Computed values

1. Nb-Ir compound Nb$_{2}$Ir (P4$_{2}$/mnm): r2SCAN+rVV10 unit-cell volume (Z = 10) 496.8 Å³
2. SiCu$_{3}$ (Pm$\bar{3}$m): PBE unit-cell volume (4 atoms) 48.80 Å³
3. Ta2NbC3 (P-3m1): PBE unit-cell volume 67.46 Å³, number of formula units Z 1
4. Sn3Ge2 (P4/mbm): LDA unit-cell volume (10 atoms) 229.3 Å³
5. CoNiGeSi (Pmm2): LDA unit-cell volume 46.21 Å³, number of formula units Z 1
6. Co (Fm-3m): PBE+rVV10L unit-cell volume (4 atoms) 43.08 Å³
7. cadmium beryllium tantalum oxide Cd$_{15}$Be$_{8}$TaO$_{24}$ (P1): r²SCAN unit-cell volume 588.0 Å³, number of formula units Z 1, volume per atom 12.25 Å³
8. lead platinum selenide PbPtSe$_{3}$ (Pnma): r2SCAN+rVV10 unit-cell volume 468.8 Å³, number of formula units Z 4
9. Ti-Mo compound TiMo$_{3}$ (Immm): r²SCAN unit-cell volume 124.9 Å³, number of atoms in the cell 8
10. lutetium nickel silicide LuNi$_{2}$Si$_{2}$ (I4/mmm): HSE06 unit-cell volume 143.5 Å³, number of atoms in the cell 10, volume per atom 14.35 Å³
11. scandium indium hafnium nitride Sc$_{2}$InHf$_{2}$N$_{5}$ (R$\bar{3}$m): PBE unit-cell volume (hexagonal axes) 393.8 Å³, number of atoms in the cell 30
12. scandium tin selenide Sc$_{2}$SnSe$_{5}$ (P2/c): r2SCAN+rVV10 unit-cell volume (32 atoms) 800.6 Å³
13. Mg-Rh-Ag compound Mg$_{4}$RhAg$_{2}$ (R$\bar{3}$m): r²SCAN unit-cell volume (hexagonal axes, 21 atoms) 394.0 Å³
14. titanium ruthenium tin germanide Ti$_{4}$Ru$_{8}$SnGe$_{3}$ (Pm$\bar{3}$m): PET-MAD-S 1.6 (machine-learned potential) unit-cell volume 227.1 Å³, number of formula units Z 1
15. Pd-In compound PdIn$_{2}$ (Fm$\bar{3}$m): PBEsol unit-cell volume 256.8 Å³, number of formula units Z 4
16. M-fergusonite SmNbO$_{4}$: r2SCAN+rVV10 unit-cell volume 307.0 Å³, number of atoms in the cell 24
17. titanium niobium carbide TiNbC$_{2}$ (R$\bar{3}$m): r²SCAN unit-cell volume (hexagonal axes) 128.5 Å³, number of atoms in the cell 12, volume per atom 10.71 Å³
18. ordered Sc$_{0.5}$Ga$_{0.5}$N (Pmc2$_{1}$): rev-vdW-DF2 unit-cell volume 103.3 Å³, number of atoms in the cell 8
19. In$_{3}$SiO$_{6}$ (R$\bar{3}$): r²SCAN unit-cell volume (hexagonal axes) 718.8 Å³, number of formula units Z 6
20. Sn$_{4}$PbGeSi$_{2}$ (Cm): PBEsol unit-cell volume 473.8 Å³, number of atoms in the cell 16
21. fcc Ni: r²SCAN unit-cell volume (4 atoms) 42.14 Å³
22. Zn$_{5}$SeS$_{4}$ (P3m1): r²SCAN unit-cell volume 404.0 Å³, number of formula units Z 2, volume per atom 20.20 Å³
23. Sc-Rh-Sn compound Sc$_{5}$Rh$_{4}$Sn (P4/mmm): r²SCAN unit-cell volume (Z = 1) 178.5 Å³
24. Ra$_{3}$Sr$_{2}$CaSe$_{3}$Te$_{3}$ (Cm): AM05 unit-cell volume (Z = 2) 885.3 Å³
25. scandium vanadium oxide ScV$_{2}$O$_{6}$ (P$\bar{1}$): r2SCAN+U unit-cell volume 201.6 Å³, number of atoms in the cell 18
26. yttrium gallium oxide Y$_{3}$GaO$_{6}$ (Cmc2$_{1}$): N12 unit-cell volume 517.2 Å³, number of formula units Z 4
27. samarium vanadium nickel oxide SmV$_{4}$Ni$_{3}$O$_{12}$ (C2/m): PBE+U unit-cell volume (40 atoms) 417.6 Å³, volume per atom 10.44 Å³
28. hafnium titanium silicide HfTi$_{2}$Si$_{3}$ (P$\bar{1}$): r²SCAN unit-cell volume 186.3 Å³, number of formula units Z 2, volume per atom 15.53 Å³
29. TaPd2Au (R-3m): PBEsol unit-cell volume (hexagonal axes) 191.1 Å³, number of formula units Z 3
30. titanium cadmium nitride Ti$_{2}$CdN (P6$_{3}$/mmc): r²SCAN unit-cell volume (8 atoms) 114.0 Å³, volume per atom 14.25 Å³
31. CeTh3O8 (R-3m): r²SCAN unit-cell volume (hexagonal axes, 36 atoms) 516.6 Å³, volume per atom 14.35 Å³
32. gallium aluminum arsenide Ga$_{2}$AlAs$_{3}$ (P3m1): PBE+D3(BJ) unit-cell volume (Z = 1) 137.1 Å³